TiNbO4 (I-4m2) | r²SCAN | net magnetic moment μ: 0.11 μ_B/atom
MgAlSi (P4/nmm) | PBEsol | calculated energy band gap: 0.00 eV
NaMnTiF6 (P-31c) | r²SCAN (remark: the magnetic order is undecided) | maximum local moment m_max: 4.22 μ_B | net magnetization: 0.00 T
Sr2Mg2CoF10 (C2/m) | r²SCAN | largest single-site spin moment (m_max): 2.760 μ_B
Lu2B3 (Cmcm) | r²SCAN | net magnetic moment μ: 0.00 μ_B/atom
LaBiTe3 (C2/m) | HSE06 | calculated direct gap E_g^dir: 1.13 eV
alpha-cristobalite silica, at 1.5 GPa | PBEsol | volumetric strain: -9.780 %
LuTeI (Pmmn) | r2SCAN+rVV10 | lowest zone-center optical phonon frequency: 44 cm^-1 | maximum phonon frequency ω_max at Γ (with NAC): 180 cm^-1
In2(BF4)F (P-1) | r2SCAN with independent particles and HSE06's gap, where absorption reaches 1 per μm (remark: by direct transitions alone, 0.17 eV above the indirect gap) | optical absorption edge taken at α = 1 μm⁻¹: 3.59 eV
sodium indate (R-3m), -0.5% axial strain in the [0001] direction | LDA | average electron effective mass: 0.28 mₑ
tellurium dioxide (Pma2) | r2SCAN+rVV10 | ΔE_f: -0.81 eV/atom; vs expt.: TeO2 (P41212): formation enthalpy -321 kJ/mol, or -1.109 eV/atom (298 K)
Li2Cu2HfSe4 (Pban) | PBE | density: 5.16 g/cm^3 | atomisation energy per atom: 3.86 eV/atom
ZnSe with 40% ZnS, doped with 10^17 cm⁻³ Li, grown at 825 °C with anion share 1 and 10^−1 bar of hydrogen, annealed at 500 °C | r2SCAN (remark: hydrogen from H2 or its compound with the anion, whichever gives it the lower chemical potential) | log10 hole carrier concentration (cm-3): 17.12 | log₁₀ solid solubility (cm⁻³): 20.08 | chemical-potential supersaturation: -1.12 eV
θ-alumina, +3% (001) biaxial strain | PBE | distance from oxygen to the furthest atom in its first coordination sphere: 2.065 Å | strain along the (001) plane normal: -1.290 %
Bi2Sb2Se3Te3 (Pm), nanosheet, 1-layer | MACE-MPA-0+D3(BJ) (machine-learned potential) | cleaving energy: 0.44 J m-2
wurtzite zinc sulfide, +0.8% (0001) biaxial strain | PBEsol | minimum optical phonon frequency ω_min at the Γ point (imaginary modes negative): 69.17 cm^-1 | mean phonon thermal conductivity κ_ph at a temperature of 300 K: 39.68 W m-1 K-1 | in-plane (⊥ c) lattice thermal conductivity at room temperature: 39.71 W m-1 K-1 | lattice thermal conductivity in the c direction at room temperature: 39.61 W m-1 K-1 | directionally averaged lattice thermal conductivity at room temperature without isotope scattering: 44.83 W m-1 K-1; vs expt.: unstrained ZnS (F-43m): thermal conductivity 27 W/(m K) (m-ZnS grade); unstrained ZnS (wurtzite, P63mc): thermal conductivity 27 W/(m K) (in the basal plane); unstrained ZnS (zincblende, F-43m): thermal conductivity 0.26 W/(cm K), or 26 W/(m K) (300 K)